At the r2SCAN+rVV10 level, haydeeite (Cu₃Mg(OH)₆Cl₂) (calculated at 300 K) shows a cubic force at classical thermal amplitudes (% of harmonic) of 19.
At the an estimate of Ce³⁺'s light (r2SCAN+U ΔSCF and a learned potential's force constants, scaled to measurement) level, Li₂SrCaGa₂N₄ (P2₁/c, no. 14) (site: Sr) shows an estimated Eem (Ce³⁺, 5d→4f) of 1.87 eV.
At the DFT (r2SCAN) level, the Sr 3d core level of SrMnGe (P4/nmm) (reference: strontium, in space group 225) shows a BE relative to the VBM of 133.37 eV, a core-level shift of -0.83 eV, an initial-state contribution to the core-level shift of -1.04 eV and a final-state contribution to the core-level shift of 0.21 eV.
According to DFT (LDA), SiS (silicon(II) sulfide) (Cmc2₁, no. 36) (under biaxial strain of +2% in the (010) plane) (remark: doubtful: the cell's symmetry or starting geometry may have kept it from a lower structure) has a minimum optical phonon frequency ω_min at the Γ point (imaginary modes negative) of -50.84 1/cm.
According to vdW-DF3-opt1, La₆InPb₂ (P6̄2m, no. 189) has a calculated band-gap energy of 0.0 eV.
At the DFT (r2SCAN) level, PdIn₈Sn₂ (C2/m, no. 12) shows a stiffness coefficient c44 of 7.8 GPa, a stiffness coefficient c55 of 11.9 GPa, a stiffness coefficient c66 of 13.5 GPa, a stiffness coefficient c15 of 5.7 GPa, a stiffness coefficient c25 of 2.6 GPa and a stiffness coefficient c35 of -1.9 GPa.
According to r2SCAN+rVV10 shifted to the HSE06 gap, GaH₂Cl₃ (Cmcm, no. 63) has a refractive index for 589 nm light polarised parallel to the a-axis of 1.73, a real part of the refractive index for E ∥ b at 589 nm of 1.69 and an index of refraction for c-polarized light (589 nm) of 1.75.
According to DFT (r2SCAN), Sc₄BiS₃ (Pmmm, no. 47) has a near-Fermi-level density of states (DOS, window half-width ≈ 0.4 eV) of 0.512 states/eV per atom.
At the DFT (r2SCAN) level, Sr₂Ni₆B (Fm3̄m, no. 225) shows a nearest-neighbour bond length d(Ni–B) of 2.06 Å and a nearest-neighbour bond length d(Sr–Ni) of 2.81 Å.
At the rev-vdW-DF2 level, Pb₄CGe₃ (P4̄m2, no. 115) (under biaxial strain of +3% in the (001) plane) (remark: doubtful: the result may have an error that comes from the set-up or the analysis) shows a minimum optical phonon frequency ω_min at the Γ point (imaginary modes negative) of 21.32 1/cm.
At the PET-MAD-S 1.6 (machine-learned potential) level, Ga3SbNAs3 (Amm2) shows a ΔEf of 0.0 eV atom⁻¹.
According to vdW-DF3-opt2, La6GaPb2 (Amm2) (remark: doubtful: it includes the strain energy of another functional's geometry) has a ΔEf of -0.5 eV atom⁻¹.
According to DFT (r2SCAN), ScRhGa (P6̄2m, no. 189) has a volume-specific absorption cross-section σ_abs/V of a small sphere in H₂O (400–700 nm) of 14 μm²/μm³ and a volume-specific absorption cross-section σ_abs/V of a small sphere in H₂O (700–1350 nm) of 6.3 μm²/μm³.
At the r2SCAN with HSE06 band edges level, the point defect Ge_{Zr} in CaZrGeO₅ (P1̄, no. 2) (on the 1a site, fractional coordinates 0, 0, 0) (remark: further charges may be stable) shows a zero-phonon energy for electron capture at a centre of charge +1 of 4.38 eV, a Franck–Condon shift for electron capture at charge +1 of 1.41 eV, a mean energy of the phonons coupled to electron capture by a center of charge +1 of 53 meV, a lower bound on the Huang–Rhys factor S for electron capture in charge state +1 of 26.6, a configuration-coordinate crossing-point barrier for electron capture by the +1 charge state of 1.56 eV and a peak emission energy Eem for electron capture at charge +1 (if radiative) of 2.97 eV.
At the DFT (r2SCAN) level, MnGaB (Cmmm) shows a plasma energy ħω_p of 3.29 eV, a r.m.s. Fermi speed of 4.22 ×10⁵ m/s, a resistivity–mean free path product (ρλ) of 20.4 ×10⁻¹⁶ Ω m², a lowest free-carrier plasma energy of 1.34 eV, a largest intraband plasma frequency of 4.12 eV and a figure of merit ρλ along the optimal transport axis of 13.2 ×10⁻¹⁶ Ω m².
According to DFT (r2SCAN), La2Pd4AlSn (P-3m1) has an atomic volume of 22 A^3/atom.